We ran r2SCAN+U+rVV10 on CoWCl5 [C2221] and found that its volume is 24 Å³ per atom.